Compound  Space group  Theory  Interband absorption onset energy [eV]  Total solar absorptance of an opaque surface [%]  T$_{lum}$ (film thickness 10 nm) [%]  Bandwidth of hyperbolic dispersion [eV]  Mean interband ε″ (800–2500 nm)
Th$_{3}$Bi$_{2}$N$_{2}$  C2/m  r2SCAN+rVV10  0.36  58  30  0.00  8.2